Calculated properties

Zr₄PtZn (space group I422)
functional: r2SCAN
energy above the convex hull: 22 meV per atom
crystal binding energy relative to isolated atoms: 5.49 eV atom⁻¹
DOS at E_F: 0.87 per eV per atom
band value of the electronic specific heat coefficient: 12.30 mJ/(mol K²)
volumetric mass density: 8.61 g/cm³
ΔH_f (incl. SOC): -0.507 eV atom⁻¹

TaB2 (space group R-3m)
functional: r2SCAN
third-law entropy at 298.15 K: 48.87 J/(mol K)
experiment: TaB2 (P6/mmm): standard entropy 44.4 J/(mol K) (298 K)

Ca₂Ga (space group P6̄2m)
functional: r2SCAN
energy above the convex hull: 47 meV per atom
crystal binding energy relative to isolated atoms: 2.69 eV atom⁻¹
DOS at E_F: 0.75 per eV per atom
band value of the electronic specific heat coefficient: 5.28 mJ/(mol K²)
volumetric mass density: 2.78 g/cm³

Cr₂Fe₅ (space group I4/mmm)
functional: r2SCAN
energy above the convex hull: 78 meV per atom
crystal binding energy relative to isolated atoms: 4.25 eV atom⁻¹
DOS at E_F: 0.58 per eV per atom
band value of the electronic specific heat coefficient: 9.52 mJ/(mol K²)
volumetric mass density: 7.53 g/cm³